Calculated properties

Calculations on ZnInGaTe$_{4}$ (No. 82) (at T = 600 K) with r2SCAN+rVV10 yield a median mean free path (MFP) of heat-conducting phonons of 35 nm, a median v$_{g}$ of heat-carrying phonons of 1.6 km/s and a median lifetime of heat-carrying phonons of 20 ps.
With r²SCAN, we obtain for TiPdIn$_{2}$ (No. 63) a Ti 3d partial density of states at the Fermi level per eV per Ti atom of 0.93, a Pd 4d partial density of states at the Fermi level per eV per Pd atom of 0.12, an In 5s partial density of states at the Fermi level per eV per In atom of 0.020 and an In 5p partial density of states at the Fermi level per eV per In atom of 0.14.
Calculations on an Au$_\text{Ag}$ center in Ag$_{2}$HgSiTe$_{4}$ (No. 121) with the study of a defect (r2SCAN+rVV10, against HSE06's band edges) yield a formation energy of the defect with the Fermi level at mid-gap, under growth conditions that favour it of 0.43 eV.
Calculations on Mg$_{2}$IrIn (No. 123) with r²SCAN yield a volume-normalised absorption cross-section of a small spherical particle in water over 400–700 nm of 17 μm²/μm³ and a volume-normalised absorption cross-section of a small spherical particle in water over 700–1350 nm of 3.8 μm²/μm³.
Calculations on Ca vacancy in rhombohedral Ca3SiO5 (R3m) (site 9b at 0.17 0.83 0.78) with HSE06 (remark: The perfect crystal gains by a distortion that a defect or a carrier set off in another calculation, so it is probably unstable at 0 K, and these numbers are for the undistorted form) yield a (-/2-) charge transition level above the VBM of 1.38 eV and a (-/2-) charge transition level below the CBM of 3.44 eV.
Calculations on free carriers (electrons) in barium azide (No. 11) with HSE06 with spin–orbit coupling yield a maximum S²σ/τ at room temperature of 5.8 ×10¹⁰ W/(m K² s), a maximum S²σ/τ at 600 K of 12 ×10¹⁰ W/(m K² s) and a maximum S²σ/τ at 900 K of 20 ×10¹⁰ W/(m K² s).
Calculations on Cr$_{5}$Co$_{6}$Ru (No. 65) with r²SCAN yield a Cr 3d electron count per atom (filled states) of 5.2, a normalized first moment of the occupied Cr 3d projected density of states about E$_{F}$ of -2.08 eV, a Co 3d electron count per atom (filled states) of 7.7, a normalized first moment of the occupied Co 3d projected density of states about E$_{F}$ of -2.54 eV, a Ru 4d electron count per atom (filled states) of 7.3 and a normalized first moment of the occupied Ru 4d projected density of states about E$_{F}$ of -3.45 eV.
Calculations on ordered Sr$_{2}$Sb$_{0.5}$As$_{0.5}$ (No. 123) with r2SCAN+rVV10 yield a K$_{0}$ of 34 GPa.
With rSCAN, we obtain for RbCuAlF$_{6}$ (No. 149) (remark: doubtful: the average over energy may be far from the value at the Fermi level itself, and can even change the other way) a DOS near E$_{F}$ (about ±0.2 eV) of 0.594 states/eV per atom.
Calculations on Sr2Pd4In3Sb (P-4m2) with r²SCAN yield a DOS(E$_{F}$) of 0.37 per eV per atom.
Calculations on dicalcium nitride (No. 166) with r²SCAN yield a G of 16 GPa and an elastic modulus of 42 GPa.
With HSE06, we obtain for Al$_\text{Si}$–N$_\text{O}$ in sinoite (disilicon dinitride oxide) an E$_{b}$ (Al$_\text{Si}$ (q = 0) + N$_\text{O}$ (q = 0) ⇌ (Al$_\text{Si}$-N$_\text{O}$) (q = 0), positive = bound) of 0.41 eV, an E$_{b}$ (Al$_\text{Si}$ (q = -1) + N$_\text{O}$ (q = 0) ⇌ (Al$_\text{Si}$-N$_\text{O}$) (q = -1), positive = bound) of -0.29 eV and an E$_{b}$ (Al$_\text{Si}$ (q = -1) + N$_\text{O}$ (q = -1) ⇌ (Al$_\text{Si}$-N$_\text{O}$) (q = -2), positive = bound) of -1.70 eV.